Calculated properties

ordered Ta0.5Nb0.5Ag (space group P4/mmm), same cell size and shape as TaNbRu2 by PBEsol → ρ_0λ within the basal plane 8.281 10⁻¹⁶ Ω m², c-axis resistivity scaling figure of merit (ρ_0λ) 11.78 10⁻¹⁶ Ω m²
AgAl (space group R-3m), same cell size and shape as AlCu by PBEsol → ρ_0λ within the basal plane 7.666 10⁻¹⁶ Ω m², c-axis resistivity scaling figure of merit (ρ_0λ) 11.51 10⁻¹⁶ Ω m²
cubic LaH2, -1.5% biaxial strain in (001), no Poisson relaxation by r2SCAN → ρ_0λ within the basal plane 16.77 10⁻¹⁶ Ω m², c-axis resistivity scaling figure of merit (ρ_0λ) 17.29 10⁻¹⁶ Ω m², elastic strain energy 3.116 meV/atom, direction-averaged in-plane stress σ_ip (positive for tension) -2.266 GPa
hcp Lu by PBEsol → ρ_0λ within the basal plane 13.49 10⁻¹⁶ Ω m², c-axis resistivity scaling figure of merit (ρ_0λ) 5.811 10⁻¹⁶ Ω m²